Pb3CdS2Se2 in R3m, -1.5% uniaxial strain along [11-20]; PET-OMAD-S (machine-learned potential); lowest zone-centre optic mode frequency (negative when imaginary): 39.30 cm-1